First-principles data

1. CHfN2Zr3 (space group C2): DFT (PBEsol) density of states within about 0.4 eV of the Fermi energy 0.502 states/eV per atom
2. TlLa2I2 (space group R-3m): r2SCAN+rVV10 elongation of the equilibrium morphology 1, ECS flatness 5.075, proportion of the equilibrium particle surface occupied by the dominant facet type 72 %, area-averaged γ of the equilibrium crystal shape (ECS) 0.24 J m⁻², energy of formation for a particle 5 nanometres in size -1.072 eV/atom
3. NbSbThZr (space group P2_1/m): r2SCAN meta-GGA cell volume per atom 25.0 Å3/atom
4. BrCl3Cu2 (space group C2/m): r2SCAN+U+rVV10 nearest-neighbour Cu–Cl distance 2.28 Å, nearest-neighbour Cu–Br distance 2.41 Å